{"compound": "ZnGa2TiO6", "space_group": "Cm", "method": "r2SCAN meta-GGA", "atomic volume [Å^3/atom]": 10.6}
{"compound": "YAu2GaAl", "space_group": "P4/nmm", "method": "r2SCAN meta-GGA", "unscreened intraband plasma energy [eV]": 5.51, "smallest principal Drude plasma energy ħω_p [eV]": 4.29, "energy of the lowest plasmon mode [eV]": 11.92, "plasmonic FOM (−Re ε/Im ε) at 633 nm": 0.42, "solar-weighted absorptance of an optically thick sample [%]": 36, "visible transmittance T_vis at a film thickness of 10 nm [%]": 32}
{"compound": "LaSb3O9", "space_group": "Cmcm", "system": "tungsten substitutional on antimony (W_Sb), site 8f at 0 0.38 0.59", "method": "DD-RSH-CAM", "remark": "further charges may be stable", "transition level ε(0/+1) measured from the VBM [eV]": 4.29}
{"compound": "W(110)/1L-MoSe2 contact", "method": "r²SCAN+rVV10", "ideal work of separation (unrelaxed) [J/m2]": 1.446, "vertical distance between the monolayer and the surface [Å]": 2.484, "work function Φ of the contact [eV]": 5.099, "vacuum level shift on adding the 2D layer [eV]": -0.565}